First-principles data

According to r2SCAN+U, MnSb2O6 in P321 has a principal component of the electric field gradient at the manganese site of -1.03 ×10²¹ V/m², a manganese electric field gradient (EFG) asymmetry parameter of 0.82, an absolute value of eQV_zz/h at the manganese nucleus of 8.18 MHz and a highest Mn NQR frequency of 2.23 MHz.
At the r2SCAN level, orthorhombic CaPd3B in Cmcm, #63 shows a principal component of the electric field gradient at the calcium site of 0.39 ×10²¹ V/m², a calcium electric field gradient (EFG) asymmetry parameter of 0.32, an absolute value of eQV_zz/h at the calcium nucleus of 0.389 MHz, a highest Ca NQR frequency of 0.082 MHz, a principal component of the electric field gradient at the boron site of -0.54 ×10²¹ V/m² and a boron electric field gradient (EFG) asymmetry parameter of 0.21.
According to r2SCAN+rVV10, orthorhombic USCl3 in Imma, #74 has a principal component of the electric field gradient at the sulfur site of -2.95 ×10²¹ V/m², a sulfur electric field gradient (EFG) asymmetry parameter of 0.34, an absolute value of eQV_zz/h at the sulfur nucleus of 4.94 MHz and a highest S NQR frequency of 2.52 MHz.
At the r2SCAN level, tetragonal Ag4Sn in I4/m, #87 shows a principal component of the electric field gradient at the silver site of 0.86 ×10²¹ V/m², a silver electric field gradient (EFG) asymmetry parameter of 0.51, a principal component of the electric field gradient at the tin site of 1.49 ×10²¹ V/m² and a tin electric field gradient (EFG) asymmetry parameter of 0.00.
At the r2SCAN level, RhPtGaAl in P4mm shows a principal component of the electric field gradient at the aluminum site of 0.67 ×10²¹ V/m², an aluminum electric field gradient (EFG) asymmetry parameter of 0.00, an absolute value of eQV_zz/h at the aluminum nucleus of 2.36 MHz and a highest Al NQR frequency of 0.708 MHz.
At the r2SCAN+rVV10 level, monoclinic Na2(HPO3F)2·5H2O in C2/c, #15 shows a principal component of the electric field gradient at the sodium site of 0.46 ×10²¹ V/m², a sodium electric field gradient (EFG) asymmetry parameter of 0.66, an absolute value of eQV_zz/h at the sodium nucleus of 1.17 MHz, a highest Na NQR frequency of 0.625 MHz, a principal component of the electric field gradient at the phosphorus site of 6.86 ×10²¹ V/m² and a phosphorus electric field gradient (EFG) asymmetry parameter of 0.87.
At the r2SCAN level, orthorhombic La3RhAg2 in Cmmm, #65 shows a principal component of the electric field gradient at the rhodium site of -4.14 ×10²¹ V/m² and a rhodium electric field gradient (EFG) asymmetry parameter of 0.53.
According to r2SCAN+U, triclinic NiMn2Fe3(PO4)6 in P1, #1 has a principal component of the electric field gradient at the nickel site of 3.77 ×10²¹ V/m², a nickel electric field gradient (EFG) asymmetry parameter of 0.43, an absolute value of eQV_zz/h at the nickel nucleus of 14.7 MHz and a highest Ni NQR frequency of 7.60 MHz.